{"formula": "TaSi3 on Al2O3", "xc": "r2SCAN with HSE06 band edges", "remark": "a learned potential made the glass; doubtful", "p-type Schottky barrier height [eV]": 4.221}
{"formula": "largely disordered Ti3Ni on amorphous Al2O3", "xc": "r2SCAN with HSE06 band edges", "remark": "a learned potential made the glass; doubtful", "p-type Schottky barrier height [eV]": 4.641}
{"formula": "crystalline Hf3Ta on amorphous HfO2 with 7 O/nm² between them", "xc": "r2SCAN with HSE06 band edges", "remark": "a learned potential made the glass; doubtful", "p-type Schottky barrier height [eV]": 4.374}
{"formula": "largely disordered AlZn on ZrO2", "xc": "r2SCAN with HSE06 band edges", "remark": "a learned potential made the glass; doubtful", "p-type Schottky barrier height [eV]": 4.208}